PET-MAD-S 1.6 (machine-learned potential) predicts that CaHgGe (space group P63/mmc, No. 194) has a volume of 24.4 Å³ per atom. PBEsol predicts that Cr8Co (space group I4/mmm, No. 139) (+4.5% biaxial strain in the (001) plane) has a volume of 11.7 Å³ per atom. r2SCAN gives Dy3GaS6 (space group Cmc21, No. 36) an elastic constant (C11) of 144 GPa, an elastic constant (C12) of 38.8 GPa, an elastic constant (C13) of 45.0 GPa, an elastic constant (C22) of 119 GPa, an elastic constant (C23) of 36.3 GPa and an elastic constant (C33) of 144 GPa. PBEsol gives Ca3AlO (space group Pm-3m, No. 221) (-0.5% uniaxial strain along [110]) (remark: doubtful: the k-mesh, or the interpolation on it, may be too coarse) a volume of 21.8 Å³ per atom. r2SCAN+rVV10 with HSE06 band edges gives Li on Sr's site in SrCaSe2 (space group P4/nmm) (in the growth that favours it most) (remark: further charges may be stable) a formation energy with Fermi level in mid gap of 0.12 eV. r2SCAN gives V2MoPt (space group P4/mmm, No. 123) a formation energy of -0.31 eV per atom. r2SCAN predicts that Mg3Pd (space group P63/mmc) has a wavelength (dip in reflectance) of 400 nm and a reflectance (dip in reflectance) of 54 %. r2SCAN with spin–orbit coupling gives p-type carriers in SrGe3S4 (space group Pm, No. 6) (remark: The undoped crystal's own electrons and holes change the coefficient by 10 μV/K or more up to 10¹⁸ per cm³ at 900 K, and the second set's often at heavier doping and lower temperature too. Those values hang on the gap, and on giving electrons and holes the same relaxation time. r2SCAN usually makes a gap too narrow. HSE06 gives these bands a gap of 1.19 eV) a Seebeck coefficient at 300 K (doping 1e+18 per cm³) of 563 μV/K, a Seebeck coefficient at 300 K (doping 1e+19 per cm³) of 366 μV/K, a Seebeck coefficient at 300 K (doping 1e+20 per cm³) of 174 μV/K and a Seebeck coefficient at 300 K (doping 1e+21 per cm³) of 33 μV/K.